First-principles data

DFT-PBE run on AgNiCrF6 in F-43m finished: conventional cell volume (36 atoms) = 488.5 Å³, volume per atom = 13.57 Å³
DFT (r2SCAN) run on Ca2LaY in P4mm finished: volume of the conventional unit cell (Z = 1) = 157.5 Å³
WC run on calcite calcium carbonate in R-3c finished: conventional cell volume (hexagonal axes) = 365.6 Å³, number of formula units Z = 6
rSCAN run on NaCl-type indium monotelluride finished: volume of the unit cell = 242.8 Å³, number of atoms in the cell = 8
DFT (r2SCAN) run on YPtGa in Pnma finished: volume of the unit cell = 233.3 Å³, number of atoms in the cell = 12
DFT (r2SCAN) run on Mg2NTe in P63/mmc finished: volume of the conventional unit cell (8 atoms) = 133.8 Å³
DFT (r2SCAN) run on YSc2Al in Immm finished: unit cell volume = 194.6 Å³, number of formula units Z = 2
r²SCAN+rVV10 run on Bi2Sn2Ge5Te10 in R3m finished: cell volume V (hexagonal axes, Z = 3) = 1684 Å³, volume per atom = 29.55 Å³
DFT (r2SCAN) run on CsAgSiAs2 in Cccm finished: cell volume V (20 atoms) = 593.0 Å³
DFT (r2SCAN) run on YZrPd2Sb2 in P-3m1 finished: unit cell volume (6 atoms) = 128.1 Å³, volume per atom = 21.35 Å³
DFT-PBE run on CaPtSi3 in I4mm finished: unit cell volume (10 atoms) = 179.0 Å³
DFT-PBEsol run on lead metaniobate (PbNb2O6) in P-31m finished: unit cell volume (9 atoms) = 128.3 Å³
SevenNet-l3i5 (machine-learned potential) run on Au4SnSb in P4mm (remark: doubtful: it relaxed to a cell whose proportions differ from the given one's by over 8%) finished: unit cell volume = 127.9 Å³, number of atoms in the cell = 6, volume per atom = 21.32 Å³
DFT (r2SCAN) run on Sr2CoOsO6 in I4/m finished: conventional cell volume (Z = 2) = 241.2 Å³
DFT-PBEsol run on ZnAg7 in Fm-3m finished: unit cell volume (Z = 4) = 522.7 Å³, volume per atom = 16.34 Å³
DFT (r2SCAN) run on MgRhAs in P63/mmc finished: volume of the unit cell = 95.94 Å³, number of formula units Z = 2, volume per atom = 15.99 Å³
DFT (r2SCAN) run on Sr2YSnN3 in P21/m finished: conventional cell volume (14 atoms) = 270.5 Å³
DFT (r2SCAN) run on UNiGa5 in P4/mmm (remark: not the ground state; doubtful) finished: conventional cell volume (7 atoms) = 121.5 Å³, volume per atom = 17.36 Å³
r²SCAN+D3(BJ)-ATM run on C4H12F4O2Se2Sn2 in P-1 finished: unit-cell volume (26 atoms) = 308.4 Å³
DFT-PBEsol run on MgMnF4 in Cmmm finished: cell volume (Z = 2) = 143.5 Å³
DFT (r2SCAN) run on strontium aluminum tantalate (Sr2AlTaO6) in C2/m finished: volume of the conventional unit cell (20 atoms) = 236.8 Å³
DFT (r2SCAN) run on shandite-type Rh3Pb2Se2 finished: conventional cell volume (hexagonal axes, 21 atoms) = 422.3 Å³
MACE-MPA-0 (machine-learned potential) run on RuNiF6 in R-3 finished: cell volume V (hexagonal axes, Z = 3) = 312.9 Å³
PET-MAD-S 1.6 (machine-learned potential) run on Li2HgHF6 in C2/m finished: volume of the conventional unit cell = 214.8 Å³, number of atoms in the cell = 20